We ran DFT (LDA) on Sc2TiSiO7 in Cm and found that its unit cell volume (Z = 2) is 260.0 Å³.

We ran SevenNet-l3i5 (machine-learned potential) on RuGaH6 in R-3, rhombohedral and found that its unit cell volume (hexagonal axes, Z = 3) is 226.8 Å³ and its volume per atom is 9.450 Å³.

When KCoGa2 in Cmme is calculated with DFT-r2SCAN, the unit cell volume is 418.1 Å³, the number of atoms in the cell is 16 and the volume per atom is 26.13 Å³.

When Ba2BiInSe5 in Cmc21 is calculated with DFT (LDA), the unit cell volume (Z = 4) is 1029 Å³.

When SrAg8Al4 in I4/mmm is calculated with DFT-r2SCAN, the unit cell volume (Z = 2) is 472.7 Å³.

When Rb3Pa3TiS8 in R-3m is calculated with r2SCAN+rVV10, the unit cell volume (hexagonal axes, 45 atoms) is 1261 Å³.

When Cu2InAlO4 in P-3m1, trigonal is calculated with SevenNet-l3i5 (machine-learned potential), the unit cell volume is 97.20 Å³, the number of formula units Z is 1 and the volume per atom is 12.15 Å³.

We ran PET-OMat-S (machine-learned potential) on FeCoSb4 in P2/m, monoclinic and found that its unit cell volume (6 atoms) is 122.1 Å³ and its volume per atom is 20.35 Å³.

We ran SCAN on potassium hexafluoroyttrate in P21/c, monoclinic and found that its unit cell volume is 363.6 Å³ and its number of atoms in the cell is 20.

When In4BP3As2 in R3m is calculated with PET-OMat-S (machine-learned potential), the unit cell volume (hexagonal axes) is 742.1 Å³ and the number of formula units Z is 3.

We ran DFT-HSE06 on BeAg2GeSe4 in I-4 and found that its unit cell volume (Z = 2) is 369.8 Å³.

When BiSb2I9Br6Cl18 in P-1, triclinic is calculated with rev-vdW-DF2, the unit cell volume is 1170 Å³, the number of formula units Z is 1 and the volume per atom is 32.50 Å³.